Simulation summary

LiPdH [P4/mmm], element: H by r2SCAN, harmonic → single-axis r.m.s. atomic displacement √⟨u²⟩ of H at T = 298 K (r2SCAN meta-GGA) 0.158 angstrom